Cs$_2$PuCl$_4$F$_2$ (C2/m, No. 12) / r2SCAN+U / volume: 30 Å³/atom
CoNi$_2$Cu$_3$Sn$_6$ (P3m1, No. 156) / MACE-MPA-0 (machine-learned potential) / elastic constant C44: 47.82 GPa / Poisson's ratio (Hill average): 0.327 / longitudinal speed of sound in a polycrystal: 4.092 km/s / transverse speed of sound in a polycrystal: 2.076 km/s / elastic Debye temperature: 262.9 K